Simulation summary

B1 lithium hydride by r2SCAN -> computed minimum direct band gap 3.63 eV
Co2Cs2O5 [No. 155] by r2SCAN+U -> computed minimum direct band gap 1.73 eV